Computed values

Formula; Symmetry; Case; Theory; Remark; Result
InGa2N3; Cmc21; vanadium replacing Ga, host decomposition products as atomic reservoirs; r²SCAN with HSE06 band edges; further charges may be stable; "energy of formation for net charge +2 with the electron chemical potential at the VBM -2.24 eV; energy of formation for net charge +1 with the electron chemical potential at the VBM -0.80 eV; energy of formation for net charge 0 with the electron chemical potential at the VBM 1.33 eV"
Y3CoInS7; P63; -; SevenNet-0 (machine-learned potential); without LO-TO splitting; ω_max(Γ) 341 cm^-1
silver subfluoride (Ag2F); -; -; DFT (r2SCAN); -; "L* value 62; CIE 1976 a* coordinate 42; CIELAB b* (+ yellow, − blue) 20; colour coordinate C* (CIELAB) 47"
Ca2ScAlS5; Cmc21; temp. 300 K; DFT (r2SCAN); -; "cubic force at classical thermal amplitudes (% of harmonic) 19; percentage contribution of four-phonon processes to the scattering of heat-carrying phonons 13; coherence contribution to lattice thermal conductivity in percent 14"
C15H9BrCl2O; P-1; -; r²SCAN+rVV10; -; "magnitude of the Br quadrupole coupling constant 554 MHz; highest pure quadrupole resonance frequency of bromine 278 MHz"
Bi6WO12 (14-50); R-3; 2 Bi (out of Bi6WO4) termination above 2 O, 2 O, Bi4WO4 (out of Bi6WO4) and 2 O, from the bulk band edges; DFT (r2SCAN); -; CBM depth below vacuum 2.08 eV
Tb3Si2S8I; C2/c; temp. 600 K; DFT (r2SCAN); -; "phonon frequency below which 50% of the heat is carried for a grain size of 100 nm 36 cm^-1; phonon frequency below which 90% of the heat is carried for a grain size of 100 nm 222 cm^-1"
InGaP2(110) covered by NiSb; -; -; r²SCAN with HSE06 band edges; "this method failed a lab check: a barrier's change between two contacts on one III–V crystal; this method failed a lab check: a barrier's change between two nitrides or other such compounds on Si or Ge"; "electron injection barrier 0.85 eV; hole injection barrier 0.89 eV"